When Ag3Zn (P4/mmm, #123) is calculated with r2SCAN, the ρλ along the worst axis is 9.26 ×10⁻¹⁶ Ω m². We ran HSE06 on CuAl2-type AgIn2 and found that its E_f is -0.05 eV per atom. When Ba2Ag2NiO2Se2 (I4/mmm, #139) is calculated with r2SCAN (remark: has imaginary modes), the largest imaginary phonon frequency is -13 cm⁻¹, the high-frequency edge of the phonon DOS is 446 cm⁻¹ and the maximum ωLO(Γ) is 405 cm⁻¹. We ran r2SCAN on Ba2CuAsO (P2_1/m, #11) and found that its computed bandgap is 0.72 eV. We ran r2SCAN+rVV10 on Hg2SiS4 (I-42m) and found that its E_f is -0.45 eV per atom. We ran r2SCAN+rVV10 on amorphous Hf65La19Ti16 oxide (remark: a learned potential made the glass) and found that its harmonic specific heat at 500 K is 0.361 kJ/(kg K) and its harmonic specific heat at 600 K is 0.373 kJ/(kg K). We ran r2SCAN+rVV10 on LaCd(110)/BaZrO3(100), coincidence cell 2 (remark: this method failed a lab check: work of separation) and found that its work of separation (WoS) is 1.75 J/m^2. When Cd2SnPbAs4 (I-42m, #121) is calculated with PET-MAD-S 1.6 (machine-learned potential), the E_f is -0.12 eV per atom.